Calculated properties

HSE predicts that Sr2CrCl6 in P21/c, monoclinic has a calculated band gap E_g of 3.34 eV.
HSE gives NaIn2MoF8 in C2/m a calculated band gap E_g of 3.37 eV.
r²SCANh gives YGa4AlP6 in P3m1, trigonal a calculated band gap E_g of 1.82 eV.
r²SCAN predicts that aluminum (Al) in Fm-3m, cubic has a calculated band gap E_g of 0.00 eV. In experiments on it, the band gap is 0 eV (a metal, no gap).
r²SCAN+rVV10 predicts that K2USe3 in C2/m, monoclinic has a calculated band gap E_g of 0.00 eV.
SCAN0 gives GaAlAs2 in Pmc21, orthorhombic a calculated band gap E_g of 2.59 eV.
HSEsol gives Ba2ZnUO6 in Fm-3m a calculated band gap E_g of 3.70 eV.
HSE predicts that a (110) film of ScIrGa2 (about 8 Å thick (on the ordered crystal's own axes), with Mg for the outermost Sc) has a calculated band gap E_g of 0.00 eV.
r²SCAN+rVV10 predicts that C15H18Cl2S2 in C2/c, monoclinic has a calculated band gap E_g of 3.59 eV.
r²SCAN+rVV10+SOC gives LaH2I in P-3m1, trigonal a calculated band gap E_g of 2.46 eV.
WC gives LaYSbBi in R3m, rhombohedral (+1% [11-20] uniaxial strain) a calculated band gap E_g of 0.00 eV.
HSE gives Fr4NaHg3F12 in Im-3m, cubic a calculated band gap E_g of 0.00 eV.